Calculated properties

[r2SCAN+rVV10 with HSE06 band edges] Fd-3m TiW(100) [bcc (100)] on Pnma SrCO3(101) (remark: this method failed a lab check: a barrier's change between two metals on one substrate): ΦBn = 1.25 eV, ΦBp = 5.15 eV
[r2SCAN+U] CaFeO3 (calcium ferrate(IV)) (Imma): Re εr at 633 nm wavelength = 3.8, dielectric loss factor ε″ at 633 nm wavelength = 4.5